Calculated properties

Calculations on orthorhombic AlC4Zr6 in Cmcm, #63 with r2SCAN meta-GGA yield a volume of the conventional unit cell (44 atoms) of 677.2 Å³.

With r2SCAN+SOC, we obtain for Sr3In2SnGe in Imm2 a volume of the conventional unit cell of 453.9 Å³, a number of formula units Z of 2 and a volume per atom of 32.42 Å³.

With r2SCAN meta-GGA, we obtain for monoclinic O12Os3Rb2U in C2, #5 a volume of the conventional unit cell (36 atoms) of 555.5 Å³ and a volume per atom of 15.43 Å³.

With GGA-PBE, we obtain for trigonal HgSeTeZn in P3m1, #156 a volume of the conventional unit cell of 119.9 Å³, a number of formula units Z of 1 and a volume per atom of 29.98 Å³.

With PBE+D3(BJ), we obtain for cubic O2Ti in Fm-3m, #225 a volume of the conventional unit cell of 110.5 Å³ and a number of formula units Z of 4.

Calculations on monoclinic B2Cu2S2SeTe in C2, #5 with SOGGA yield a volume of the conventional unit cell (16 atoms) of 254.4 Å³.

With HSE06 hybrid DFT, we obtain for hexagonal SnTa2 in P6_3/mmc, #194 a volume of the conventional unit cell of 112.9 Å³, a number of atoms in the cell of 6 and a volume per atom of 18.82 Å³.

With PET-OMAD-S (machine-learned potential), we obtain for zinc-blende GeSi a volume of the conventional unit cell of 169.6 Å³, a number of formula units Z of 4 and a volume per atom of 21.20 Å³.